Simulation summary

InAl2N3 (P3m1, No. 156), -1% [1-100] uniaxial strain by PET-MAD-S 1.6+D3(BJ) (machine-learned potential) => E(ε) − E(0) 0.971 meV atom⁻¹, stress along the uniaxial loading direction (positive for tension) -2.542 GPa
Cs4InNbBr12 (R-3m, No. 166), +0.8% [11-20] uniaxial strain by PET-MAD-S 1.6 (machine-learned potential) => E(ε) − E(0) 0.030 meV atom⁻¹, stress along the uniaxial loading direction (positive for tension) 0.069 GPa
NaCl-type BaS, under biaxial strain of +1% in the (001) plane, other dimensions fixed by PET-OMAD-S (machine-learned potential) => E(ε) − E(0) 2.268 meV atom⁻¹, mean biaxial stress (tension positive) 1.103 GPa
ordered InP0.5As0.5 (Cm, No. 8), under biaxial strain of +1.6% in the (001) plane, other dimensions fixed by GGA-PBEsol => E(ε) − E(0) 5.866 meV atom⁻¹, mean biaxial stress (tension positive) 2.159 GPa
Li5Cl4Br (Immm), -1.2% biaxial strain in the (010) plane by GGA-PBEsol => E(ε) − E(0) 1.266 meV atom⁻¹, mean biaxial stress (tension positive) -0.885 GPa
Ga4TeSeS2 (P3m1, No. 156), (0001) biaxial strain, ε = -1.6% by LDA => E(ε) − E(0) 4.548 meV atom⁻¹, mean biaxial stress (tension positive) -1.978 GPa
cassiterite (SnO2), under biaxial strain of +4.5% in the (001) plane, other dimensions fixed by PBE+D3(BJ) => E(ε) − E(0) 47.71 meV atom⁻¹, mean biaxial stress (tension positive) 12.22 GPa
fcc La (Fm-3m, No. 225), under biaxial strain of +2% in the (001) plane, other dimensions fixed by CHGNet 0.3.0 (machine-learned potential) => E(ε) − E(0) 4.874 meV atom⁻¹, mean biaxial stress (tension positive) 0.861 GPa
sphalerite (ZnS), (001) biaxial strain, ε = -2% by Stillinger-Weber (force field) => E(ε) − E(0) 5.176 meV atom⁻¹, mean biaxial stress (tension positive) -2.325 GPa
KZnSb (P-6m2), +4.5% biaxial strain in the (0001) plane by GGA-PBEsol => E(ε) − E(0) 38.64 meV atom⁻¹, mean biaxial stress (tension positive) 4.022 GPa
zinc blende Si0.5Ge0.5, (001) biaxial strain, ε = -1.5% by GFN1-xTB (tight binding) => E(ε) − E(0) 3.887 meV atom⁻¹, mean biaxial stress (tension positive) -1.823 GPa
Ag, (001) biaxial strain, ε = -0.75% by EAM (force field) => E(ε) − E(0) 0.584 meV atom⁻¹, mean biaxial stress (tension positive) -0.748 GPa
PdCo3GeSi3 (R3, No. 146), (0001) biaxial strain, ε = -1% by PET-MAD-S 1.6 (machine-learned potential) => E(ε) − E(0) 1.968 meV atom⁻¹, mean biaxial stress (tension positive) -2.619 GPa
InGa2Al3N6 (Cm, No. 8), (010) biaxial strain, ε = -1.2% by GGA-PBE => E(ε) − E(0) 3.893 meV atom⁻¹, mean biaxial stress (tension positive) -4.301 GPa
B1 MgS, +3% [110]/[001] shear strain by MACE-MPA-0 (machine-learned potential) => E(ε) − E(0) 2.709 meV atom⁻¹, shear stress σs 1.635 GPa
GaSb, (001) biaxial strain, ε = -1.2% by GGA-PBE => E(ε) − E(0) 2.075 meV atom⁻¹, mean biaxial stress (tension positive) -0.961 GPa
ordered Mg0.75Zn0.25O (P4/mmm, No. 123), (001) biaxial strain, ε = -2.4% by PET-MAD-S 1.6 (machine-learned potential) => E(ε) − E(0) 12.31 meV atom⁻¹, mean biaxial stress (tension positive) -9.260 GPa
tetragonal BaO2, +4.5% [110]/[001] shear strain by r²SCAN => E(ε) − E(0) 3.315 meV atom⁻¹, shear stress σs 1.403 GPa
LiZnP (F-43m, No. 216), uniaxial [001] strain of -1.5%, laterally clamped by LDA => E(ε) − E(0) 1.499 meV atom⁻¹, stress along the uniaxial loading direction (positive for tension) -2.222 GPa
clausthalite (PbSe), -3% [001] uniaxial strain by GGA-PBE => E(ε) − E(0) 11.24 meV atom⁻¹, stress along the uniaxial loading direction (positive for tension) -4.184 GPa
AlB2-type MgB2 (P6/mmm), -0.5% uniaxial strain along [11-20] by PET-OMat-S (machine-learned potential) => E(ε) − E(0) 0.342 meV atom⁻¹, stress along the uniaxial loading direction (positive for tension) -2.181 GPa
WMoS3Se (P3m1, No. 156), under biaxial strain of +2% in the (0001) plane, other dimensions fixed by MACE-MPA-0+D3(BJ) (machine-learned potential) => E(ε) − E(0) 13.13 meV atom⁻¹, mean biaxial stress (tension positive) 5.406 GPa
TiSiC2 (R3m, No. 160), (0001) biaxial strain, ε = +1.5% by MACE-MPA-0 (machine-learned potential) => E(ε) − E(0) 5.994 meV atom⁻¹, mean biaxial stress (tension positive) 5.245 GPa
ZnGeN2 (R-3m, No. 166), (0001) biaxial strain, ε = -0.5% by PBE+U => E(ε) − E(0) 0.839 meV atom⁻¹, mean biaxial stress (tension positive) -2.644 GPa
ordered In0.5Al0.5P (P-4m2, No. 115), uniaxial [100] strain of -3.6%, laterally clamped by GFN1-xTB (tight binding) => E(ε) − E(0) 11.92 meV atom⁻¹, stress along the uniaxial loading direction (positive for tension) -4.622 GPa
rock-salt SrTe (Fm-3m), +3.6% biaxial strain in the (111) plane by LDA => E(ε) − E(0) 14.81 meV atom⁻¹, mean biaxial stress (tension positive) 1.984 GPa
K2PdBr4 (P4/mmm, No. 123), +3% [001] uniaxial strain by SevenNet-l3i5 (machine-learned potential) => E(ε) − E(0) 1.636 meV atom⁻¹, stress along the uniaxial loading direction (positive for tension) 0.478 GPa
c-BN, -3% [110] uniaxial strain by SevenNet-0 (machine-learned potential) => E(ε) − E(0) 10.80 meV atom⁻¹, stress along the uniaxial loading direction (positive for tension) -19.81 GPa
Bi2O2Se (I4/mmm), +2.25% biaxial strain in the (001) plane, other dimensions held by PBE+D4 => E(ε) − E(0) 13.07 meV atom⁻¹, mean biaxial stress (tension positive) 4.716 GPa
Sr2NH (R-3m), -1.2% uniaxial strain along [11-20] by SevenNet-0+D3(BJ) (machine-learned potential) => E(ε) − E(0) 0.619 meV atom⁻¹, stress along the uniaxial loading direction (positive for tension) -0.877 GPa
fluorite-type PtAl2 (Fm-3m, No. 225), (110) biaxial strain, ε = +3% by MEAM (force field) => E(ε) − E(0) -19.60 meV atom⁻¹, mean biaxial stress (tension positive) -12.33 GPa
rock salt BaSe (Fm-3m, No. 225), (001) biaxial strain, ε = +0.75% by MS2 => E(ε) − E(0) 1.164 meV atom⁻¹, mean biaxial stress (tension positive) 0.706 GPa